DFT-LDA run on Ir3PtSn4 [Pmn21] finished: magnetic moment = 0.00 μ_B/atom
r2SCAN meta-GGA run on Ba1 N20 Nb15 [Cm] finished: mean atomic volume = 12.1 Å^3/atom
Boltzmann equation in r2SCAN+rVV10 run on Bi2 Cd1 Si1 [I-42d] finished: proportion of κL due to wave-like phonon tunnelling at 300 K (Boltzmann equation, r2SCAN) = 6.58 %, r2SCAN Boltzmann-equation mean phonon linewidth relative to frequency at 300 K = 2.89 %
PBEsol+DMFT run on ZrMo2S8 [P-3m1] finished: largest persistent d-electron local moment in the paramagnet = 0.038 μ_B, largest instantaneous d-shell magnetic moment = 1.728 μ_B
r2SCAN meta-GGA run on pyrite-type plumbic oxide finished: Pb-6s N(EF) per eV per Pb atom = 0.00, Pb-6p N(EF) per eV per Pb atom = 0.001, O-2p N(EF) per eV per O atom = 0.062
r2SCAN meta-GGA run on calcium monoaluminate (CaAl2O4) [P2_1] (remark: signs depend on the cell's orientation) finished: ionic contribution to the Pockels coefficient r22 = -1.23 pm/V, ionic contribution to the Pockels coefficient r12 = -0.77 pm/V, ionic contribution to the Pockels coefficient r32 = -0.52 pm/V, ionic contribution to the Pockels coefficient r52 = 0.56 pm/V, ionic contribution to the Pockels coefficient r41 = -0.18 pm/V, ionic contribution to the Pockels coefficient r61 = 0.16 pm/V
r2SCAN meta-GGA run on Al1 Ca2 Cu1 O5 [Ima2] finished: ⟨V_Bader⟩(Ca) = 11.3 Å³, ⟨V_Bader⟩(Cu) = 7.5 Å³, ⟨V_Bader⟩(Al) = 3.6 Å³, ⟨V_Bader⟩(O) = 14.2 Å³
r2SCAN+rVV10 run on In3Sn2Bi2 [Immm] finished: In-5s N(EF) per eV per In atom = 0.14, In-5p N(EF) per eV per In atom = 0.35, Sn-5s N(EF) per eV per Sn atom = 0.10, Sn-5p N(EF) per eV per Sn atom = 0.46, Bi-6s N(EF) per eV per Bi atom = 0.044, Bi-6p N(EF) per eV per Bi atom = 0.47
r2SCAN meta-GGA run on Ba1 La2 Mg3 [P4/mmm] finished: Vzz(Ba) = -8.53 ×10²¹ V/m², ηQ(Ba) = 0.00, Ba quadrupolar coupling magnitude = 48.7 MHz, maximum barium nuclear quadrupole resonance (NQR) frequency = 24.3 MHz, Vzz(La) = 3.88 ×10²¹ V/m², ηQ(La) = 0.00
r2SCAN+U run on Cd1 Cr1 F5 [C2/c] finished: energy above the convex hull = 26 meV/atom, density = 4.45 g/cm³
r2SCAN+rVV10 run on Al1 In1 Nb1 Te5 [P-1] finished: mean atomic volume = 33.1 Å^3/atom
r2SCAN+U run on Mg1 O12 W4 [P1] finished: mean atomic volume = 12.4 Å^3/atom
r2SCAN meta-GGA run on Au2 Pt1 Sc1 [I4/mmm] finished: 11 component of the elastic stiffness tensor in Voigt notation = 210 GPa, 12 component of the elastic stiffness tensor in Voigt notation = 134 GPa, 13 component of the elastic stiffness tensor in Voigt notation = 135 GPa, 33 component of the elastic stiffness tensor in Voigt notation = 217 GPa, 44 component of the elastic stiffness tensor in Voigt notation = 74.0 GPa, 66 component of the elastic stiffness tensor in Voigt notation = 15.3 GPa
r2SCAN meta-GGA run on Sr3GaGe3 [Imm2] finished: formation energy from the elements = -0.66 eV per atom
GW (G₀W₀@r2SCAN) run on C4 Ca3 O12 Sr1 [R32] finished: calculated direct band gap = 8.28 eV, quasiparticle renormalization factor Z at the VBM = 0.80, quasiparticle residue at the bottom of the conduction band = 0.87, calculated band gap including spin-orbit coupling = 8.28 eV, calculated lowest direct bandgap including spin-orbit interaction = 8.28 eV
r2SCAN meta-GGA run on F8 Hf1 Zn2 [C2/m] finished: energy above the convex hull = 68 meV/atom, cohesive energy of the solid = 4.68 eV per atom, density = 5.53 g/cm³, DFT+SOC formation energy = -3.196 eV per atom
HSE06 + SOC run on Be1 Hg2 Te3 [Cmc2_1], free holes finished: maximum PF/τ at 300 K with a Seebeck coefficient of at least 100 μV/K in magnitude = 3.2 ×10¹⁰ W/(m K² s)
optB88-vdW run on C11H20N2O3 [P1], at 4 GPa (remark: doubtful) finished: hole effective mass (harmonic mean over directions) = 3.574 m₀
r2SCAN+U run on F7 Lu1 V1 [P2_1/m] finished: formation energy from the elements = -3.63 eV per atom
r2SCAN meta-GGA run on In1 P3 Sr3(001) [Pnma] finished: surface formation energy = 0.56 J/m^2
r2SCAN+rVV10 shifted to the HSE06 gap run on C22H42Cl4N4Pd [C2/m] finished: long-wavelength limit of the optical refractive index n∞ = 1.66, ε∞ = 2.76, RI at 589 nm = 1.69, long-wavelength Δn = 0.079, Δn at 589 nm = 0.084, reciprocal dispersive power = 35
r2SCAN meta-GGA run on Ac1 Ag1 Hg1 [P-6m2] finished: ε2^inter(3 eV) = 6.5, ε2^inter(5 eV) = 4.1
HSE06 hybrid DFT run on C4H12CuN2O4 [P2_1/c] finished: calculated band gap = 3.92 eV
r2SCAN meta-GGA run on La1 Sc1 Si1 [P4/nmm] finished: perceptual lightness L* = 76, a* = -2, colour coordinate b* = 1, C* = 2
r2SCAN+rVV10 shifted to the HSE06 gap run on C18H12N2O4 [P-1] finished: direct absorption onset at α = 1 μm⁻¹ = 4.48 eV, calculated onset–gap separation (E_onset − E_gap) = 0.24 eV, direct absorption onset at α = 10 μm⁻¹ = 4.65 eV, α at 589 nm (direct transitions only) = 0.00 per μm, ideal solar cell efficiency for a 0.5 μm thick absorber with direct absorption only = 0.0 %
r2SCAN+rVV10 run on C6H16N2O6P2Pb [C2/c] finished: average QTAIM charge of N = -1.08 e, average QTAIM charge of H = 0.13 e, average QTAIM charge of Pb = 1.41 e, average QTAIM charge of C = 0.07 e, average QTAIM charge of P = 3.65 e, average QTAIM charge of O = -1.52 e
r2SCAN + SOC run on As1 Bi3 Se3 [P2_1/m] (remark: The undoped crystal's own electrons and holes change the coefficient by 10 μV/K or more up to 10¹⁹ per cm³ at 300 K, up to 10²⁰ at 600 K and up to 10²⁰ at 900 K, and the second set's often at heavier doping and lower temperature too. Those values, of which some even have their sign reversed, hang on the gap, and on giving electrons and holes the same relaxation time. r2SCAN usually makes a gap too narrow. HSE06 gives these bands a gap of 0.04 eV) finished: ratio of electrical conductivity to relaxation time at 300 K without doping = 0.90 ×10¹⁸ per Ω m s, ratio of electrical conductivity to relaxation time at 600 K without doping = 3.9 ×10¹⁸ per Ω m s, ratio of electrical conductivity to relaxation time at 900 K without doping = 8.7 ×10¹⁸ per Ω m s
r2SCAN+rVV10 with HSE06 band edges run on Mg2In2Se5 [P-3m1], Se on In's site finished: (0/1-) CTL above the VBM = 0.89 eV, (0/1-) CTL below the CBM = 0.55 eV
r2SCAN meta-GGA run on Sr2GaIrO6 [P21/c] finished: formation energy from the elements = -2.14 eV per atom
r2SCAN, with independent particles run on Al5 Np1 Ru6 [C2/m] finished: imaginary refractive index k of the film at 193 nm = 1.87, film RI at 193 nm = 2.09, absorber thickness for OD = 3 at λ = 193 nm = 56 nm
r2SCAN meta-GGA run on SrCu2GaF8 [P-1] finished: magnetic moment = 0.08 μ_B/atom
r2SCAN meta-GGA run on Ag2 Ga1 S4 Sn1 [I-4] finished: formation energy from the elements = -0.41 eV per atom